CaMg2Pt intermetallic (Cmcm, #63)
functional: vdW-DF2
volume of the unit cell (16 atoms): 379.1 Å³

magnesium cadmium zinc sulfide MgCdZn3S5 (R3m, #160)
functional: PET-OMat-S (machine-learned potential)
volume of the unit cell (hexagonal axes): 657.7 Å³
number of formula units Z: 3

Zr3MoIr2 (Cmmm)
functional: mBEEF
volume of the unit cell: 210.6 Å³
number of formula units Z: 2

Ga4Al3NAs6 (R3m, #160)
functional: PET-OMat-S (machine-learned potential)
volume of the unit cell (hexagonal axes, Z = 3): 922.7 Å³